DFT results

Within r2SCAN+rVV10 with HSE06 band edges, K-site Ba in antifluorite K2PtCl6 (atomic chemical potentials pinned by the products of host decomposition) (remark: further charges may be stable) is found to have a formation energy with Fermi level at valence band top (charge +1) of -1.81 eV and a formation energy with Fermi level at valence band top (charge 0) of 0.34 eV.
Interstitial Sn in inverse spinel Mg2SnO4 (Imma) (optimal growth conditions for forming the defect) was studied in r2SCAN with HSE06 band edges (remark: further charges may be stable), where its formation energy with Fermi level at valence band top (charge +2) equals -0.92 eV.
Within r2SCAN with HSE06 band edges, interstitial vanadium in columbite-type MgV2O6 (optimal growth conditions for forming the defect) (remark: further charges may be stable) is found to have a formation energy with Fermi level at valence band top (charge +5) of -9.12 eV, a formation energy with Fermi level at valence band top (charge +4) of -7.07 eV, a formation energy with Fermi level at valence band top (charge +3) of -4.63 eV, a formation energy with Fermi level at valence band top (charge +2) of -2.27 eV, a formation energy with Fermi level at valence band top (charge +1) of 0.25 eV and a formation energy with Fermi level at valence band top (charge 0) of 2.77 eV.
An interstitial Li atom in B-Ta2O5 (optimal growth conditions for forming the defect) was studied in r2SCAN with HSE06 band edges, where its formation energy with Fermi level at valence band top (charge +1) equals -3.70 eV and its formation energy with Fermi level at valence band top (charge 0) equals 0.96 eV.